Calculated properties

When BaMg2Zn3 [Cmcm] is calculated with r2SCAN meta-GGA, the spectral width of the hyperbolic regime is 0.00 eV and the average interband dielectric loss factor ε″ over the 800–2500 nm band is 44.
When Mg3Ir [Pnma] is calculated with r2SCAN meta-GGA, the spectral width of the hyperbolic regime is 0.00 eV and the average interband dielectric loss factor ε″ over the 800–2500 nm band is 31.
We ran HSE06 hybrid DFT on HgICl2 [P-1] and found that its calculated Eg is 0.7 eV.
We ran r2SCAN meta-GGA on tetragonal CaLi₂O₄Si [I4̄2m, tetragonal] and found that its highest linear electro-optical (Pockels) coefficient is 0.68 pm/V, its largest product of the cubed refractive index and the Pockels coefficient is 3.29 pm/V and its maximum n³r/ε with ε along the applied field is 0.28 pm/V.
We ran r2SCAN+D3(BJ) on triclinic C₂CuN₂Te₂ [P1̄, triclinic] and found that its minimum optical phonon frequency ω_min at the Γ point (imaginary modes negative) is -58.64 cm^-1.
When MgVSi2O6 [C2/c] is calculated with r2SCAN+U, the vibrational Helmholtz free energy at 50 K is 91 meV/atom, the vibrational Helmholtz free energy at 100 K is 90 meV/atom, the vibrational Helmholtz free energy at 200 K is 84 meV/atom, the vibrational Helmholtz free energy at 298 K is 73 meV/atom, the vibrational Helmholtz free energy at 600 K is 6 meV/atom and the vibrational Helmholtz free energy at 1000 K is -134 meV/atom.
We ran r2SCAN meta-GGA on La3WO7 [P21/m] and found that its T_MFA is 321 K, its Curie-Weiss temperature θCW is -256 K, its magnon band width is 286 meV, its highest magnon speed is 170 km s⁻¹ and its minimum spin-wave velocity is 8.2 km s⁻¹.
We ran rSCAN on hexagonal Al₃RhSc₃Si₂ [P6̄2m, hexagonal] (remark: doubtful: it includes the strain energy of another functional's geometry) and found that its formation energy per atom is -0.9 eV per atom.
When conduction electrons in tetragonal CaO₈V₂Zr [I4̄m2, tetragonal] is calculated with HSE06+SOC, the S (600 K, doping 1e+18 cm⁻³) is -576 uV/K, the S (600 K, doping 1e+19 cm⁻³) is -379 uV/K, the S (600 K, doping 1e+20 cm⁻³) is -191 uV/K and the S (600 K, doping 1e+21 cm⁻³) is -59 uV/K.
When orthorhombic AuBrF₂ [Pnna, orthorhombic] is calculated with r2SCAN+rVV10, the average Bader volume per Au atom is 18.5 Å^3, the average Bader volume per Br atom is 26.1 Å^3 and the average Bader volume per F atom is 14.9 Å^3.
When triclinic AgSTe [P1, triclinic] is calculated with r2SCAN+rVV10, the 11 component of the elastic stiffness tensor in Voigt notation is 53.2 GPa, the 12 component of the elastic stiffness tensor in Voigt notation is 45.4 GPa, the 13 component of the elastic stiffness tensor in Voigt notation is 35.9 GPa, the 22 component of the elastic stiffness tensor in Voigt notation is 62.2 GPa, the 23 component of the elastic stiffness tensor in Voigt notation is 31.3 GPa and the 33 component of the elastic stiffness tensor in Voigt notation is 51.2 GPa.
We ran r2SCAN+U on tetragonal MgNi₂O₄ [I4₁/amd, tetragonal] (for T = 300 K) and found that its lattice contribution to the thermal conductivity along a within one grain of size 100 nm is 14 W/(m K), its lattice contribution to the thermal conductivity along b within one grain of size 100 nm is 14 W/(m K) and its lattice thermal conductivity κL of an individual 100 nm crystallite along the c axis is 8.6 W/(m K).
When bcc Cr(111)/fcc Pt(111) is calculated with r2SCAN+rVV10, the interface separation energy is 4.88 J m⁻², the minimum interfacial distance is 2.48 angstrom and the CPD is -2.09 eV.
We ran DFT (PBEsol) on CrRh2 [Immm] (on the lattice of MoRh2) and found that its minimum optical phonon frequency ω_min at the Γ point (imaginary modes negative) is 120.0 cm^-1.
We ran HISS on monoclinic GdMnO₈Sb₂ [P2, monoclinic] (remark: doubtful) and found that its calculated Eg is 3.0 eV.
We ran r2SCAN meta-GGA on monoclinic Ca₂F₈GaIn [P2/m, monoclinic] and found that its E above hull is 103 meV/atom, its cohesive energy Ec is 4.67 eV per atom and its D_calc is 3.74 g cm⁻³.
We ran r2SCAN meta-GGA on Ca2ScSbO6 [P21/m] and found that its mean atomic volume is 12 Å³/atom.
We ran r2SCAN meta-GGA on rhombohedral Co₃Hf₄Rh [R3̄m, rhombohedral] and found that its logarithmic derivative of the magnetic moment with respect to volume is 1.51 and its B is 160 GPa.
When Al vacancy in GaAlTe3 [Cc] (in the growth that favours it most) is calculated with r2SCAN+rVV10 with HSE06 band edges (remark: further charges may be stable), the formation energy with the Fermi level at midgap is 0.96 eV.
We ran PET-OMat-S (machine-learned potential) on orthorhombic Al₃GaN₃P [Amm2, orthorhombic] (pressure: 1.5 GPa) and found that its mean atomic volume is 13 Å³/atom.
When orthorhombic CSbSc₃ [Cmcm, orthorhombic] is calculated with r2SCAN meta-GGA, the unscreened plasma energy of the conduction electrons is 3.10 eV, the smallest eigenvalue of the unscreened plasma frequency tensor is 1.31 eV, the lowest bulk plasmon energy is 16.28 eV, the solar absorptivity of the opaque material is 56 %, the VLT (10 nm film) is 35 % and the spectral width of the hyperbolic regime is 0.00 eV.
When Sc2AlN3 [P21/m] is calculated with WC, the calculated Eg is 0.3 eV.
When ScAgGa2 [Pnma] is calculated with r2SCAN meta-GGA, the K0 is 98 GPa.
When neutral Va_Hf (site 2 of 2) in hexagonal C₂GeHf₄Si [P6̄m2, hexagonal] (simulation box of 32 atoms) is calculated with r2SCAN meta-GGA, the density of states within about 0.4 eV of the Fermi energy is 0.285 states/eV per atom.